Calculated properties

According to r2SCAN+U+rVV10, K2Mo2O5(C2O4)2·2H2O (P2_1/c) has a field gradient Vzz (K) of 0.99 ×10²¹ V/m², a field gradient's asymmetry (K) of 0.78, a quadrupole coupling size (K) of 1.45 MHz, a highest NQR line (K) of 0.793 MHz, a field gradient Vzz (Mo) of -9.61 ×10²¹ V/m² and a field gradient's asymmetry (Mo) of 0.81.